First-principles data

formula, space group, theory, result
yttrium germanide (Y2Ge), "Cmcm, #63", DFT-r2SCAN, EFG tensor eigenvalue Vzz for Ge -8.44 ×10²¹ V/m²; Ge quadrupolar asymmetry parameter ηQ 0.35; magnitude of the Ge quadrupole coupling constant 40.0 MHz; Ge NQR frequency ν_NQR (highest line) 6.60 MHz
Cs3Sb2I6Cl3, P-3m1, r²SCAN+rVV10, EFG tensor eigenvalue Vzz for Sb -4.59 ×10²¹ V/m²; Sb quadrupolar asymmetry parameter ηQ 0.00; magnitude of the Sb quadrupole coupling constant 60.2 MHz; Sb NQR frequency ν_NQR (highest line) 18.1 MHz; EFG tensor eigenvalue Vzz for I 51.8 ×10²¹ V/m²; I quadrupolar asymmetry parameter ηQ 0.01